We ran r²SCAN shifted to the HSE06 gap on Sr3MgIrO6 in R-3c and found that its n(E ⊥ c) at 589 nm is 1.42 and its refractive index for 589 nm light polarised parallel to the c-axis is 0.44.
We ran HSE on RbMgAuS2 in Cmme and found that its calculated energy gap is 2.95 eV.
We ran GGA-PBEsol on HgGaSe2 in I4/mcm (at a pressure of 4 GPa) and found that its density of electronic states g(E) within roughly 0.2 eV on either side of the Fermi level is 0.384 states/eV per atom.
When Rh2AlSi2 in P-3m1 is calculated with r²SCAN (remark: metallic, and in good metals electrons carry most of the heat), the ratio of bulk to shear moduli (K/G) is 2.69, the longitudinal sound velocity is 6.35 km/s, the speed of sound (transverse waves) is 3.17 km/s, the average elastic wave velocity vm is 3.55 km/s, the θD is 435 K and the amorphous limit of the lattice thermal conductivity is 1.2 W/(m K).